First-principles data

crystal	symmetry	system	method	remark	result
Ga$_2$SrSi$_2$O$_8$ feldspar	-	aluminum substitutional on silicon (Al$_\text{Si}$), Wyckoff position 8f (0.14, 0.42, 0.9)	r²SCAN with HSE06 band edges	-	zero-phonon line for electron capture in charge state 0 4.62 eV; d$_{FC}$ (electron capture, initial charge state 0) 0.90 eV; average phonon energy ⟨ħω⟩ for electron trapping at a defect of charge 0 60 meV; lower-bound Huang-Rhys factor for capture of an electron by the defect with charge 0 14.9; classical barrier for nonradiative electron capture in the 0 charge state 3.87 eV; luminescence band maximum for radiative capture of an electron by the defect with charge 0 3.72 eV
β-CaP$_2$O$_6$	-	-	HSE06	-	calculated direct band gap 7.59 eV; calculated band gap including spin-orbit coupling 7.56 eV
antiperovskite BiMg$_3$N	-	native magnesium interstitial (Mg$_\text{i}$), optimal growth conditions for forming the defect	r²SCAN with HSE06 band edges	further charges may be stable	formation energy with the Fermi level at midgap 4.25 eV
C2H5O3Re	P21/c	-	B1WC	-	calculated minimum direct band gap 5.137 eV
M-Ta$_3$LiO$_8$	-	manganese substitutional on lithium (Mn$_\text{Li}$)	r²SCAN with HSE06 band edges	further charges may be stable	zero-phonon line for electron capture in charge state +2 2.56 eV; d$_{FC}$ (electron capture, initial charge state +2) 1.14 eV; average phonon energy ⟨ħω⟩ for electron trapping at a defect of charge +2 69 meV; lower-bound Huang-Rhys factor for capture of an electron by the defect with charge +2 16.4; classical barrier for nonradiative electron capture in the +2 charge state 0.44 eV; luminescence band maximum for radiative capture of an electron by the defect with charge +2 1.42 eV
Al$_3$ZnSr$_2$ (001)	Cm, No. 8	outermost layer Sr, subsurface Al and, on the other side, outermost layer Sr, subsurface Zn	r²SCAN	-	γ$_{avg}$ 0.56 J/m²; azimuthally averaged mean surface stress (tensile > 0) 0.5 N/m
Zn$_3$CdS$_4$	P$\bar{4}$3m, No. 215	vacancy on the sulfur sublattice (V$_\text{S}$)	HSE06	-	(0/+2) CTL above the VBM 1.53 eV; (0/+2) CTL below the CBM 1.41 eV
Ti$_3$La$_2$Cs$_2$O$_{10}$	Fmm2, No. 42	-	r²SCAN	-	energy above the hull (EAH) 3 meV/atom; energy of cohesion 6.32 eV per atom; density ρ 5.67 g/cm^3
LaY2TaO7	Cmcm	at 600 K	r²SCAN	-	Λ$_{median}$ of heat-carrying phonons 11 nm; median heat-carrier speed 3.1 km/s; median τ$_{ph}$ (heat carriers) 2.7 ps
SrCa8As6	R-3	Li on Ca's site, site 18f at 0.0 0.34 0.78	HSE06	-	acceptor ionization energy (-1/0) 0.04 eV; (-1/0) CTL below the CBM 2.01 eV
hexagonal YSi$_2$(10$\bar{1}$1)/PrB$_6$(111)	-	-	r²SCAN+rVV10	-	ideal work of separation 1.33 J/m²; shortest interfacial contact distance 2.00 Å; work function of YSi$_2$ minus that of PrB$_6$ 0.13 eV
tetragonal InTlSe$_2$	-	-	r²SCAN	-	net spin moment 0.0 μB per atom
Nb$_4$Ta$_2$Ti$_5$	C2/m, No. 12	-	r²SCAN	-	cell volume per atom 18 Å³ per atom
NpK$_5$S$_6$	C2/m, No. 12	-	r²SCAN+rVV10	-	calculated direct band gap 0.56 eV; calculated band gap including spin-orbit coupling 0.40 eV
La$_6$P$_2$Se$_3$S	C2/m, No. 12	-	r²SCAN+rVV10	metallic, and in good metals electrons carry most of the heat	Pugh's ductility index (B/G) 1.82; P-wave velocity V$_P$ 4.80 km/s; v$_t$ 2.70 km/s; mean sound speed 3.01 km/s; characteristic Debye temperature Θ 297 K; κ$_L$,min 0.62 W m-1 K-1
CuRuP	F$\bar{4}$3m, No. 216	-	HSE06	-	enthalpy of formation -0.3 eV per atom
Ba4GeN4	P-1	-	r²SCAN shifted to the HSE06 gap	-	long-wavelength refractive index 2.56; high-frequency dielectric constant 6.57; real refractive index (589 nm) 2.91; static electronic birefringence 0.125; refractive-index anisotropy at 589 nm 0.190; direct absorption onset at α = 1 μm⁻¹ 2.22 eV
CaV2(PO4)3	C2	-	r²SCAN+U	-	minimum P–O interatomic distance 1.51 Å; minimum V–O interatomic distance 1.86 Å; minimum Ca–O interatomic distance 2.34 Å
HgSn$_2$SeTe$_2$	Imm2, No. 44	-	PBEsol	-	DOS within ~0.2 eV of E$_F$ 0.418 states/eV per atom
Al$_{0.375}$Ga$_{0.625}$As$_{0.5}$P$_{0.5}$–Ge heterointerface, coherently strained to (110)-oriented Ge	-	-	HSE06 + SOC	this method failed a lab check: barrier for electrons	ΔE$_c$ (Ge relative to Al$_{0.375}$Ga$_{0.625}$As$_{0.5}$P$_{0.5}$) -0.252 eV
WCl$_6$	P$\bar{3}$m1, No. 164	-	r²SCAN+rVV10 shifted to the HSE06 gap	-	RI at 589 nm (polarization ⊥ c) 2.61; RI at 589 nm (along c) 2.82
InLiCs$_2$Cl$_6$	Fm$\bar{3}$m, No. 225	P = 1 GPa	AM05	-	mean electronic dielectric constant ε$_∞$ 3.175; long-wavelength refractive index n$_∞$ averaged over polarisation directions 1.782; optical birefringence (extraordinary minus ordinary) 0.000
CaRa$_4$S$_5$	R$\bar{3}$m, No. 166	-	r²SCAN+rVV10	-	energy above the hull (EAH) 51 meV/atom; energy of cohesion 4.71 eV per atom; density ρ 5.57 g/cm^3; E$_{form}$ (SOC) -2.278 eV per atom
Cu2O3	R-3c	(0001) surface, ending in Cu over 3 O, from the bulk band edges	HSE06	-	surface ionization potential (IP) 7.4 eV